{"formula": "3R-ZrCl2", "xc": "HSE06", "theoretical E_gap [eV]": 1.39}
{"formula": "monoclinic Hf2ZrTiS8", "sg": "P2/m, #10", "case": "2D sheet, number of layers: 3", "xc": "PBE+D3(BJ)", "cleavage energy [J m⁻²]": 0.46}
{"formula": "BaMg2Bi2", "sg": "P-3m1", "xc": "AM05", "stiffness matrix element C33 [GPa]": 61.11, "stiffness matrix element C44 [GPa]": 25.24, "ν_VRH": 0.239, "v_L (polycrystal) [km/s]": 3.322, "isotropic aggregate V_S [km/s]": 1.945, "θ_D from the mean sound velocity [K]": 198.6}
{"formula": "rhombohedral Y5C3", "sg": "R-3m, #166", "xc": "r2SCAN+rVV10", "magnetization M [μ_B/atom]": 0.16}
{"formula": "orthorhombic Ag2PbGeS4", "sg": "Ama2, #40", "xc": "r²SCAN", "CBM effective mass [m_e]": 0.59}
{"formula": "L12 AlCu3", "xc": "SCAN", "DOS within ~0.4 eV of E_F [states/eV per atom]": 0.283, "mixing energy relative to Cu and Al in the Fm-3m structure [meV per atom]": -249.4}
{"formula": "Rb3CrO4", "sg": "P21/m", "xc": "PBE", "theoretical density [g/cm^3]": 3.67, "energy above the lowest-energy combination of other phases [meV per atom]": -49, "cohesive energy of the solid [eV/atom]": 4.21, "D(E_F) [per eV per atom]": 1.06}
{"formula": "tetragonal LaV2OF5", "sg": "P4/mmm, #123", "xc": "r2SCAN+U", "theoretical density [g/cm^3]": 4.90, "energy above the lowest-energy combination of other phases [meV per atom]": 95}
{"formula": "hexagonal ordered Sn0.5Ge0.5", "sg": "P6_3/mmc, #194", "xc": "vdW-DF-cx", "DOS within ~0.2 eV of E_F [states/eV per atom]": 0.490}
{"formula": "tetragonal IrZn2", "sg": "P4/mmm, #123", "xc": "r²SCAN", "average volume per atom [Å3/atom]": 16.7}
{"formula": "AuGa2", "sg": "Fm-3m", "case": "+1.2% uniaxial strain along [001]", "xc": "CHGNet 0.3.0 (machine-learned potential)", "lowest zone-center optical phonon frequency (negative if imaginary) [cm^-1]": 43.77}
{"formula": "cubic MgAuIn", "sg": "F-43m, #216", "case": "wavelength: 633, thickness: 10", "xc": "PBEsol", "b* color value (+ yellow, − blue)": 31, "chroma C*": 31, "solar absorptivity of a planar surface [%]": 23, "light transmittance τ_v of a layer of thickness 10 nm under daylight illumination [%]": 56, "spectral bandwidth of optical hyperbolicity [eV]": 0.00, "reflectance contrast between polarisations at 633 nm [points]": 0}
{"formula": "rock-salt CaSe", "sg": "Fm-3m", "xc": "PBEsol", "average volume per atom [Å3/atom]": 25.4}
{"formula": "tetragonal SiS2", "sg": "I-42d", "xc": "PBEsol", "theoretical E_gap [eV]": 2.90}
{"formula": "monoclinic Hg3Cd6S8", "sg": "C2, #5", "xc": "r2SCAN+rVV10", "theoretical density [g/cm^3]": 5.93, "energy above the lowest-energy combination of other phases [meV per atom]": 26, "cohesive energy of the solid [eV/atom]": 2.63}
{"formula": "orthorhombic LiLa2HO3", "sg": "Immm, #71", "expt.": "density 6.4 g/cm³ (orthorhombic, approximate value)", "xc": "r2SCAN+rVV10", "theoretical density [g/cm^3]": 6.45, "energy above the lowest-energy combination of other phases [meV per atom]": -34, "cohesive energy of the solid [eV/atom]": 5.84}